DFT results

Formula & Space group & Functional & Volume of the conventional unit cell (4 atoms) [Å³] \\
\hline
NiCuP$_{2}$ & P$\bar{3}$m1 & HSE06 & 53.35 \\